Calculated properties

GGA-PBEsol predicts that TaRh₃Co₃Al (space group Amm2, orthorhombic) has a unit cell volume of 203.0 Å³ and a number of atoms in the cell of 16.

MACE-MPA-0 (machine-learned potential) gives CoAuIn2Al2 (space group R-3m) a conventional cell volume (hexagonal axes, 18 atoms) of 356.3 Å³.

PET-OMAD-S (machine-learned potential) gives antifluorite K₂Se a unit cell volume of 441.1 Å³, a number of formula units Z of 4 and a volume per atom of 36.76 Å³.

GGA-PBE gives SrRe₂O₈ (space group I4/m, tetragonal) a cell volume V of 497.6 Å³ and a number of atoms in the cell of 22.

r2SCAN meta-GGA gives Nb3Ru4Cu (space group I4/mmm) a unit cell volume (Z = 2) of 240.3 Å³ and a volume per atom of 15.02 Å³.

r2SCAN meta-GGA gives LaZrCu₂Sb₂ (space group P3̄m1, trigonal) a volume of the unit cell of 131.1 Å³ and a number of atoms in the cell of 6.

GGA-PBEsol predicts that Ti₂V₂Si₃Ge (space group Pmm2, orthorhombic) has a unit cell volume of 109.7 Å³, a number of atoms in the cell of 8 and a volume per atom of 13.72 Å³.

HISS predicts that Zr₂Sn (space group P6₃/mmc, hexagonal) has a unit-cell volume of 130.7 Å³ and a number of atoms in the cell of 6.